orthorhombic PbAgNaBr4 [No. 74] | r2SCAN+rVV10 shifted to the HSE06 gap | zero-frequency electronic refractive index 2.01 | ε_∞ 4.03 | refractive index n (λ = 589 nm) 2.08 | static electronic birefringence 0.037 | optical anisotropy Δn (589 nm) 0.038 | Abbe value 17
orthorhombic PtNa2KO2 [No. 58] | r2SCAN shifted to the HSE06 gap | zero-frequency electronic refractive index 1.96 | ε_∞ 3.84 | refractive index n (λ = 589 nm) 2.08 | static electronic birefringence 0.067 | optical anisotropy Δn (589 nm) 0.339 | direct-transition absorption onset at α = 1 × 10⁴ cm⁻¹ 1.75 eV
SiCl3F [Pnma] | r2SCAN+rVV10 shifted to the HSE06 gap | zero-frequency electronic refractive index 1.56 | ε_∞ 2.45 | refractive index n (λ = 589 nm) 1.58 | static electronic birefringence 0.089 | optical anisotropy Δn (589 nm) 0.095 | Abbe value 56
Li2(NH3BH3)(BH4)2 [Pnma] | r2SCAN shifted to the HSE06 gap | zero-frequency electronic refractive index 1.57 | ε_∞ 2.46 | refractive index n (λ = 589 nm) 1.59 | static electronic birefringence 0.010 | optical anisotropy Δn (589 nm) 0.011 | Abbe value 51
monoclinic VO(PO4) (oxovanadium(V) phosphate) [No. 12] | r2SCAN+rVV10 shifted to the HSE06 gap | zero-frequency electronic refractive index 2.00 | ε_∞ 3.99 | refractive index n (λ = 589 nm) 2.07 | static electronic birefringence 0.049 | optical anisotropy Δn (589 nm) 0.088 | Abbe value 18
SbF5 [C2/c] | r2SCAN+rVV10 shifted to the HSE06 gap | zero-frequency electronic refractive index 1.48 | ε_∞ 2.18 | refractive index n (λ = 589 nm) 1.48 | static electronic birefringence 0.029 | optical anisotropy Δn (589 nm) 0.031 | Abbe value 72
Na3InS3 [C2/c] | r2SCAN+rVV10 shifted to the HSE06 gap | zero-frequency electronic refractive index 1.98 | ε_∞ 3.91 | refractive index n (λ = 589 nm) 2.06 | static electronic birefringence 0.071 | optical anisotropy Δn (589 nm) 0.082 | Abbe value 16
monoclinic TiCoLa2O6 [No. 14] | r2SCAN+U shifted to the HSE06 gap | zero-frequency electronic refractive index 2.21 | ε_∞ 4.87 | refractive index n (λ = 589 nm) 2.27 | static electronic birefringence 0.022 | optical anisotropy Δn (589 nm) 0.023 | Abbe value 25
tetragonal Na2K3I3Br2 [No. 139] | r2SCAN shifted to the HSE06 gap + spin-orbit coupling | zero-frequency electronic refractive index 1.67 | ε_∞ 2.78 | refractive index n (λ = 589 nm) 1.70 | static electronic birefringence 0.001 | optical anisotropy Δn (589 nm) 0.001 | Abbe value 26
C9H8S3 [P212121] | r2SCAN+rVV10 shifted to the HSE06 gap | zero-frequency electronic refractive index 1.97 | ε_∞ 3.86 | refractive index n (λ = 589 nm) 2.06 | static electronic birefringence 0.278 | optical anisotropy Δn (589 nm) 0.322 | Abbe value 12
orthorhombic CrBeRbS3 [No. 63] | r2SCAN shifted to the HSE06 gap | zero-frequency electronic refractive index 2.36 | ε_∞ 5.56 | refractive index n (λ = 589 nm) 2.61 | static electronic birefringence 0.236 | optical anisotropy Δn (589 nm) 0.471 | direct-transition absorption onset at α = 1 × 10⁴ cm⁻¹ 2.44 eV
monoclinic ThCe2Sr3P6 [No. 12] | r2SCAN+rVV10 shifted to the HSE06 gap | zero-frequency electronic refractive index 3.38 | ε_∞ 11.4 | refractive index n (λ = 589 nm) 3.40 | static electronic birefringence 0.364 | optical anisotropy Δn (589 nm) 0.726 | direct-transition absorption onset at α = 1 × 10⁴ cm⁻¹ 1.48 eV
Lu2Mo4O15 [P21/c] | r2SCAN shifted to the HSE06 gap | zero-frequency electronic refractive index 2.01 | ε_∞ 4.02 | refractive index n (λ = 589 nm) 2.06 | static electronic birefringence 0.064 | optical anisotropy Δn (589 nm) 0.068 | Abbe value 26
monoclinic MoLa2SiO8 [No. 14] | r2SCAN shifted to the HSE06 gap | zero-frequency electronic refractive index 2.01 | ε_∞ 4.04 | refractive index n (λ = 589 nm) 2.05 | static electronic birefringence 0.038 | optical anisotropy Δn (589 nm) 0.043 | Abbe value 32
yavapaiite-type BaGe(PO4)2 [C2/m] | r2SCAN shifted to the HSE06 gap | zero-frequency electronic refractive index 1.66 | ε_∞ 2.75 | refractive index n (λ = 589 nm) 1.67 | static electronic birefringence 0.035 | optical anisotropy Δn (589 nm) 0.036 | Abbe value 75
MgCr2O7 [P21] | r2SCAN shifted to the HSE06 gap | zero-frequency electronic refractive index 2.04 | ε_∞ 4.17 | refractive index n (λ = 589 nm) 2.14 | static electronic birefringence 0.051 | optical anisotropy Δn (589 nm) 0.046 | Abbe value 14
monoclinic GdLi3At6 [No. 5] | r2SCAN+rVV10 shifted to the HSE06 gap | zero-frequency electronic refractive index 2.12 | ε_∞ 4.49 | refractive index n (λ = 589 nm) 2.20 | static electronic birefringence 0.013 | optical anisotropy Δn (589 nm) 0.017 | Abbe value 19
rhombohedral GaS (gallium monosulfide) [No. 166] | r2SCAN+rVV10 shifted to the HSE06 gap | zero-frequency electronic refractive index 2.48 | ε_∞ 6.14 | refractive index n (λ = 589 nm) 2.62 | static electronic birefringence 0.027 | optical anisotropy Δn (589 nm) 0.017 | direct-transition absorption onset at α = 1 × 10⁴ cm⁻¹ 2.78 eV [experimental value: GaS (P63/mmc): refractive index = 2.715 (at 633 nm); GaS (hexagonal, P63/mmc): electronic permittivity = 5.3 (along c)]
low-temperature argyrodite Li6PS5I | r2SCAN shifted to the HSE06 gap | zero-frequency electronic refractive index 1.98 | ε_∞ 3.94 | refractive index n (λ = 589 nm) 2.04 | static electronic birefringence 0.013 | optical anisotropy Δn (589 nm) 0.015 | Abbe value 25
monoclinic Nb4FeMnO12 [No. 4] | r2SCAN+U shifted to the HSE06 gap | zero-frequency electronic refractive index 2.31 | ε_∞ 5.34 | refractive index n (λ = 589 nm) 2.43 | static electronic birefringence 0.104 | optical anisotropy Δn (589 nm) 0.136 | direct-transition absorption onset at α = 1 × 10⁴ cm⁻¹ 2.68 eV
monoclinic LiCsF2 [No. 15] | r2SCAN shifted to the HSE06 gap | zero-frequency electronic refractive index 1.49 | ε_∞ 2.21 | refractive index n (λ = 589 nm) 1.50 | static electronic birefringence 0.007 | optical anisotropy Δn (589 nm) 0.008 | Abbe value 84
monoclinic C4H14N2O6P2Zn2 [No. 14] | r2SCAN+rVV10 shifted to the HSE06 gap | zero-frequency electronic refractive index 1.62 | ε_∞ 2.62 | refractive index n (λ = 589 nm) 1.63 | static electronic birefringence 0.009 | optical anisotropy Δn (589 nm) 0.009 | Abbe value 69
monoclinic TlKSiTe2S [No. 12] | r2SCAN+rVV10 shifted to the HSE06 gap | zero-frequency electronic refractive index 2.58 | ε_∞ 6.65 | refractive index n (λ = 589 nm) 2.94 | static electronic birefringence 0.150 | optical anisotropy Δn (589 nm) 0.122 | direct-transition absorption onset at α = 1 × 10⁴ cm⁻¹ 2.25 eV
Bi2InS4I [C2/m] | r2SCAN shifted to the HSE06 gap + spin-orbit coupling | zero-frequency electronic refractive index 3.14 | ε_∞ 9.88 | refractive index n (λ = 589 nm) 3.78 | static electronic birefringence 0.313 | optical anisotropy Δn (589 nm) 0.482 | direct-transition absorption onset at α = 1 × 10⁴ cm⁻¹ 1.70 eV
rhombohedral Tl2HgSe2O6 [No. 166] | r2SCAN shifted to the HSE06 gap | zero-frequency electronic refractive index 2.10 | ε_∞ 4.43 | refractive index n (λ = 589 nm) 2.18 | static electronic birefringence 0.083 | optical anisotropy Δn (589 nm) 0.081 | Abbe value 21
monoclinic Ca5BaAs4 [No. 12] | r2SCAN+rVV10 shifted to the HSE06 gap | zero-frequency electronic refractive index 2.73 | ε_∞ 7.46 | refractive index n (λ = 589 nm) 3.29 | static electronic birefringence 0.055 | optical anisotropy Δn (589 nm) 0.298 | direct-transition absorption onset at α = 1 × 10⁴ cm⁻¹ 1.70 eV
orthorhombic AuFr4Br3 [No. 65] | r2SCAN+rVV10 shifted to the HSE06 gap | zero-frequency electronic refractive index 1.79 | ε_∞ 3.21 | refractive index n (λ = 589 nm) 1.85 | static electronic birefringence 0.001 | optical anisotropy Δn (589 nm) 0.003 | Abbe value 17
KLiB2Br8 [R-3] | r2SCAN+rVV10 shifted to the HSE06 gap | zero-frequency electronic refractive index 1.84 | ε_∞ 3.38 | refractive index n (λ = 589 nm) 1.87 | static electronic birefringence 0.011 | optical anisotropy Δn (589 nm) 0.012 | Abbe value 38
orthorhombic N3H11VCl5 [No. 62] | r2SCAN+U+rVV10 shifted to the HSE06 gap | zero-frequency electronic refractive index 1.72 | ε_∞ 2.97 | refractive index n (λ = 589 nm) 1.75 | static electronic birefringence 0.047 | optical anisotropy Δn (589 nm) 0.059 | Abbe value 32
LaAuO2 [P63/mmc] | r2SCAN shifted to the HSE06 gap + spin-orbit coupling | zero-frequency electronic refractive index 2.16 | ε_∞ 4.67 | refractive index n (λ = 589 nm) 2.25 | static electronic birefringence 0.064 | optical anisotropy Δn (589 nm) 0.098 | Abbe value 16
monoclinic Ta2FeCa2O8 [No. 15] | r2SCAN+U shifted to the HSE06 gap | zero-frequency electronic refractive index 2.04 | ε_∞ 4.14 | refractive index n (λ = 589 nm) 2.08 | static electronic birefringence 0.057 | optical anisotropy Δn (589 nm) 0.059 | Abbe value 30
orthorhombic Y2SiO4Se [No. 57] | r2SCAN shifted to the HSE06 gap | zero-frequency electronic refractive index 2.16 | ε_∞ 4.65 | refractive index n (λ = 589 nm) 2.23 | static electronic birefringence 0.038 | optical anisotropy Δn (589 nm) 0.043 | Abbe value 20